{"compound": "BeZnGe2As4", "space_group": "I-42m, #121", "system": "Sm at the Zn position (SmZn), at the allowed chemical potentials that minimize its formation energy", "method": "r2SCAN with HSE06 band edges", "formation energy with Fermi level at valence band top (charge +1) [eV]": 2.75, "formation energy with Fermi level at valence band top (charge 0) [eV]": 3.20}
{"compound": "Rb2MoO2F4", "space_group": "Ama2", "system": "O on F's site, site 4b at 0.25 0.02 0.46, in the growth that favours it most", "method": "r2SCAN with HSE06 band edges", "remark": "further charges may be stable", "formation energy with Fermi level at valence band top (charge 0) [eV]": 1.68, "formation energy with Fermi level at valence band top (charge -1) [eV]": 3.94}
{"compound": "beta-Ga2O3", "space_group": "C2/m", "system": "Bi on Ga's site, site 4i at 0.34 0 0.19, in the growth that favours it most", "method": "r2SCAN with HSE06 band edges", "remark": "further charges may be stable", "formation energy with Fermi level at valence band top (charge +2) [eV]": -1.98, "formation energy with Fermi level at valence band top (charge +1) [eV]": -0.17, "formation energy with Fermi level at valence band top (charge 0) [eV]": 1.94}
{"compound": "CuAl3As2Se2", "space_group": "P-4m2, #115", "system": "vacant Se site (VSe), at the allowed chemical potentials that minimize its formation energy", "method": "r2SCAN with HSE06 band edges", "formation energy with Fermi level at valence band top (charge +2) [eV]": 1.96, "formation energy with Fermi level at valence band top (charge +1) [eV]": 2.97, "formation energy with Fermi level at valence band top (charge 0) [eV]": 2.95, "formation energy with Fermi level at valence band top (charge -1) [eV]": 3.54, "formation energy with Fermi level at valence band top (charge -2) [eV]": 5.16}
{"compound": "Ba6SnNb4O18", "space_group": "R-3m, #166", "system": "K at the Ba position (KBa), Wyckoff 6c, x = 0, y = 0, z = 0.36, in the chemical potential limit that most favors the defect", "method": "r2SCAN with HSE06 band edges", "remark": "further charges may be stable", "formation energy with Fermi level at valence band top (charge -1) [eV]": 2.30}
{"compound": "ceria (cerium(IV) oxide)", "system": "interstitial Li (Li_i), at the allowed chemical potentials that minimize its formation energy", "method": "r2SCAN with HSE06 band edges", "remark": "further charges may be stable", "formation energy with Fermi level at valence band top (charge +1) [eV]": -1.81}
{"compound": "cubic perovskite CsCaF3", "space_group": "Pm-3m", "system": "interstitial H, in the growth that favours it most", "method": "r2SCAN with HSE06 band edges", "formation energy with Fermi level at valence band top (charge +1) [eV]": -3.03, "formation energy with Fermi level at valence band top (charge 0) [eV]": 3.52, "formation energy with Fermi level at valence band top (charge -1) [eV]": 9.19}
{"compound": "Cd2(SO4)(OH)2", "space_group": "C2/c", "system": "Cl on O's site, site 8f at 0.18 0.13 0.8, in the growth that favours it most", "method": "r2SCAN with HSE06 band edges", "formation energy with Fermi level at valence band top (charge +1) [eV]": -1.34, "formation energy with Fermi level at valence band top (charge -1) [eV]": 6.31}
{"compound": "rubidium dihydrogen phosphite", "space_group": "P21/c, #14", "system": "interstitial Li (Li_i), assuming phase equilibrium with the bulk decomposition products", "method": "r2SCAN with HSE06 band edges", "remark": "further charges may be stable", "formation energy with Fermi level at valence band top (charge +1) [eV]": -2.91}
{"compound": "3C-carborundum", "space_group": "F-43m, #216", "system": "Rh at the Si position (RhSi), at the allowed chemical potentials that minimize its formation energy", "method": "r2SCAN with HSE06 band edges", "remark": "further charges may be stable", "formation energy with Fermi level at valence band top (charge +1) [eV]": 3.11, "formation energy with Fermi level at valence band top (charge 0) [eV]": 4.63, "formation energy with Fermi level at valence band top (charge -1) [eV]": 7.29}
{"compound": "Hf2ON2", "space_group": "P1, #1", "system": "O interstitial (O_i), at the allowed chemical potentials that minimize its formation energy", "method": "r2SCAN with HSE06 band edges", "remark": "further charges may be stable", "formation energy with Fermi level at valence band top (charge -2) [eV]": 5.46}
{"compound": "Mg3TeO6", "space_group": "R-3", "system": "Te vacancy, site 3b at 0 0 0.5, in the growth that favours it most", "method": "r2SCAN with HSE06 band edges", "formation energy with Fermi level at valence band top (charge +4) [eV]": 4.15, "formation energy with Fermi level at valence band top (charge +3) [eV]": 4.20, "formation energy with Fermi level at valence band top (charge +2) [eV]": 5.57, "formation energy with Fermi level at valence band top (charge +1) [eV]": 7.71, "formation energy with Fermi level at valence band top (charge -1) [eV]": 12.27, "formation energy with Fermi level at valence band top (charge -3) [eV]": 18.12}
{"compound": "MgPdPt2O6", "space_group": "Cmmm, #65", "system": "vacant Mg site (VMg), assuming phase equilibrium with the bulk decomposition products", "method": "r2SCAN with HSE06 band edges", "remark": "further charges may be stable", "formation energy with Fermi level at valence band top (charge -2) [eV]": 4.66}
{"compound": "Sr3AlAs3", "space_group": "Cmce, #64", "system": "Se at the As position (SeAs), Wyckoff site 16g, x = 0.16, y = 0.2, z = 0.62, growth conditions minimizing the defect's E_form", "method": "r2SCAN+rVV10 with HSE06 band edges", "formation energy with Fermi level at valence band top (charge +1) [eV]": -0.34, "formation energy with Fermi level at valence band top (charge 0) [eV]": 1.21}
{"compound": "RbNa2BO3", "space_group": "Pmmn, #59", "system": "vacant Rb site (VRb), at the allowed chemical potentials that minimize its formation energy", "method": "r2SCAN with HSE06 band edges", "remark": "further charges may be stable", "formation energy with Fermi level at valence band top (charge 0) [eV]": 0.74, "formation energy with Fermi level at valence band top (charge -1) [eV]": 2.16}
{"compound": "K2GeF6", "space_group": "P-3m1", "system": "interstitial F, in the growth that favours it most", "method": "r2SCAN with HSE06 band edges", "formation energy with Fermi level at valence band top (charge 0) [eV]": 2.22, "formation energy with Fermi level at valence band top (charge -1) [eV]": 6.42}
{"compound": "indium(III) formate", "space_group": "P63, #173", "system": "Mg at the In position (MgIn), assuming phase equilibrium with the bulk decomposition products", "method": "r2SCAN+rVV10 with HSE06 band edges", "remark": "further charges may be stable", "formation energy with Fermi level at valence band top (charge 0) [eV]": 2.22, "formation energy with Fermi level at valence band top (charge -1) [eV]": 4.40}
{"compound": "delafossite copper scandium oxide", "space_group": "R-3m, #166", "system": "Mg at the Sc position (MgSc), at the allowed chemical potentials that minimize its formation energy", "method": "r2SCAN with HSE06 band edges", "remark": "further charges may be stable", "formation energy with Fermi level at valence band top (charge -1) [eV]": 1.10}
{"compound": "zircon-type terbium(III) phosphate", "system": "Tb interstitial (Tb_i), at the allowed chemical potentials that minimize its formation energy", "method": "r2SCAN with HSE06 band edges", "formation energy with Fermi level at valence band top (charge +3) [eV]": -5.45, "formation energy with Fermi level at valence band top (charge +2) [eV]": -1.28, "formation energy with Fermi level at valence band top (charge +1) [eV]": 2.54, "formation energy with Fermi level at valence band top (charge 0) [eV]": 7.85, "formation energy with Fermi level at valence band top (charge -1) [eV]": 13.13, "formation energy with Fermi level at valence band top (charge -2) [eV]": 20.14}
{"compound": "spinel zinc gallium oxide", "space_group": "Fd-3m, #227", "system": "N at the O position (NO), at the allowed chemical potentials that minimize its formation energy", "method": "r2SCAN with HSE06 band edges", "formation energy with Fermi level at valence band top (charge +3) [eV]": -0.08, "formation energy with Fermi level at valence band top (charge +2) [eV]": 0.52, "formation energy with Fermi level at valence band top (charge 0) [eV]": 2.77, "formation energy with Fermi level at valence band top (charge -1) [eV]": 4.85}
{"compound": "Sr2Ti3O8", "space_group": "C2/m", "system": "Al on Ti's site, site 2a at 0 0 0, in the growth that favours it most", "method": "r2SCAN with HSE06 band edges", "formation energy with Fermi level at valence band top (charge 0) [eV]": 1.81, "formation energy with Fermi level at valence band top (charge -1) [eV]": 2.92}
{"compound": "ordered Cd0.5Zn0.5S", "space_group": "Pna21, #33", "system": "antisite Zn on the Cd sublattice (ZnCd), at the allowed chemical potentials that minimize its formation energy", "method": "r2SCAN with HSE06 band edges", "formation energy with Fermi level at valence band top (charge +2) [eV]": 0.73, "formation energy with Fermi level at valence band top (charge 0) [eV]": 0.10}
{"compound": "β-germanium disulphide", "space_group": "P21/c, #14", "system": "Ga at the Ge position (GaGe), Wyck. 4e, frac. coords 0.17 0.69 0.78, defect's lowest-energy growth limit", "method": "r2SCAN+rVV10 with HSE06 band edges", "formation energy with Fermi level at valence band top (charge +1) [eV]": 1.08, "formation energy with Fermi level at valence band top (charge 0) [eV]": 1.11, "formation energy with Fermi level at valence band top (charge -1) [eV]": 2.13}
{"compound": "Sr4As2O", "space_group": "I4/mmm, #139", "system": "F at the O position (FO), at the allowed chemical potentials that minimize its formation energy", "method": "r2SCAN+rVV10 with HSE06 band edges", "remark": "further charges may be stable", "formation energy with Fermi level at valence band top (charge +1) [eV]": -1.17, "formation energy with Fermi level at valence band top (charge 0) [eV]": 0.65}